At the r2SCAN with HSE06 band edges level, N$_{\mathrm{O}}$ in chernovite (YAsO$_4$) shows a ZPL energy for electron capture by the 0 charge state of 3.14 eV, a lattice reorganization energy λ (e⁻ capture, initial q = 0) of 1.06 eV, a mean energy of the phonons coupled to electron capture by a center of charge 0 of 62 meV, a Huang–Rhys factor S (lower bound, electron capture, q = 0) of 17.0, a classical energy barrier to non-radiative electron capture by the defect in charge state 0 of 1.02 eV and a luminescence peak if a centre of charge 0 captures an electron radiatively of 2.08 eV.